Simulation summary

Formula  Space group  Theory  Formation energy per atom [eV atom⁻¹]
tetragonal LaAuGa  I4_1md  r2SCAN meta-GGA  -0.83